Q: What does r2SCAN+U+rVV10 give for Cs3I8Mn2Rb [P-3m1, no. 164]?
A: The magnetic moment is 0.00 μ_B/atom.

Q: What does r²SCAN give for Np2Au3Al4Si2 [Cmmm]?
A: The magnetic moment is 0.75 μ_B/atom.

Task: estimate the r²SCAN result for La3Si2 [P4/mbm, no. 127] (remark: the magnetic order is undecided).
Answer: magnetic moment 0.15 μ_B/atom

Task: estimate the GGA-PBEsol result for Fe3CoPt2 [P2/m].
Answer: magnetic moment 1.78 μ_B/atom

Q: What does r²SCAN give for Ba8Mo8O33 [P1, no. 1]?
A: The magnetic moment is 0.00 μ_B/atom.

Task: estimate the r²SCAN result for Br4Si [Pbcn, no. 60].
Answer: magnetic moment 0.00 μ_B/atom

Task: estimate the optB86b-vdW result for alpha-OPb [P4/nmm, no. 129].
Answer: magnetic moment 0.00 μ_B/atom

Q: What does r²SCAN give for As2Cu2LaO4Te2 [C2/m, no. 12]?
A: The magnetic moment is 0.00 μ_B/atom.

Q: What does r2SCAN+rVV10 give for F4I2Pu [P-1, no. 2]?
A: The magnetic moment is 0.62 μ_B/atom.

Task: estimate the r²SCAN result for CuFMnO3 [Imma, no. 74].
Answer: magnetic moment 0.00 μ_B/atom

Q: What does r²SCAN give for GaMn2Ni3 [P-3m1, no. 164]?
A: The magnetic moment is 1.60 μ_B/atom.

Q: What does r²SCAN give for LaZnAsN [P63mc]?
A: The magnetic moment is 0.09 μ_B/atom.

Q: What does r2SCAN+U+rVV10 give for Br3Cl3Cr2 [R3, no. 146]?
A: The magnetic moment is 0.75 μ_B/atom.

Q: What does r²SCAN give for B2LuRe3 [P6/mmm, no. 191]?
A: The magnetic moment is 0.00 μ_B/atom.

Task: estimate the GGA-PBEsol result for Ag2CuFeO4 [P2/m, no. 10].
Answer: magnetic moment 0.14 μ_B/atom

Task: estimate the r2SCAN+rVV10 result for Ba3N8O6P6 [P-3, no. 147].
Answer: magnetic moment 0.00 μ_B/atom